Computed values

Formula	Space group	Method	Remark	Result
rhombohedral ZrNb2SiC4	R3m	DFT-PBEsol	-	unit-cell volume (hexagonal axes, Z = 3) 259.3 Å³; volume per atom 10.80 Å³
tetragonal La-Cd-Ga-Al compound LaCdGa2Al	I-4m2	DFT (LDA)	-	unit-cell volume (Z = 2) 201.8 Å³
hexagonal potassium titanium oxide KTi5O4	P63mc	r2SCAN+rVV10	-	unit-cell volume 240.4 Å³; number of atoms in the cell 20; volume per atom 12.02 Å³
hexagonal NaGeN	P63mc	DFT-PBEsol	-	unit-cell volume 84.83 Å³; number of atoms in the cell 6
tetragonal nickel oxide Ni8O9	I4/mmm	r2SCAN+U	-	unit-cell volume (Z = 2) 318.2 Å³; volume per atom 9.360 Å³
CO2	P42/mnm	MACE-MPA-0+D3(BJ) (machine-learned potential)	doubtful: it relaxed to a cell whose proportions differ from the given one's by over 8%	unit-cell volume 102.5 Å³; number of formula units Z 2
tetragonal Ta-W-Ag compound Ta2W2Ag	I4/mmm	optB86b-vdW	-	unit-cell volume (Z = 2) 170.4 Å³
orthorhombic tin bismuth telluride SnBi2Te4	Cmme	PET-OMAD-S (machine-learned potential)	-	unit-cell volume 949.7 Å³; number of atoms in the cell 28
zinc-blende CdSe	F-43m	PET-OMat-S (machine-learned potential)	-	unit-cell volume 239.2 Å³; number of atoms in the cell 8; volume per atom 29.90 Å³
hexagonal TiSe (titanium monoselenide)	P63/mmc	DFT-PBEsol	-	unit-cell volume 66.09 Å³; number of atoms in the cell 4
trigonal As2Te2ClI	P3m1	optB88-vdW	-	unit-cell volume 183.4 Å³; number of formula units Z 1
rhombohedral Al2B3N3As2	R3m	rev-vdW-DF2	-	unit-cell volume (hexagonal axes, Z = 3) 332.4 Å³